Simulation summary

With r2SCAN+rVV10, we obtain for Nb3PoCl7 [P63mc] a field gradient Vzz (Nb) of -7.87 ×10²¹ V/m², a field gradient's asymmetry (Nb) of 0.20, a quadrupole coupling size (Nb) of 60.9 MHz, a highest NQR line (Nb) of 10.1 MHz, a field gradient Vzz (Po) of 8.90 ×10²¹ V/m² and a field gradient's asymmetry (Po) of 0.00.